{"compound": "CaAuAs", "space_group": "P4/nmm", "method": "r2SCAN", "unit cell volume (Z = 2) [Å³]": 131.5}
{"compound": "lutetium zirconium carbide (Lu6Zr26C31)", "space_group": "Pm-3m", "method": "r2SCAN", "unit cell volume [Å³]": 850.5, "number of formula units Z": 1}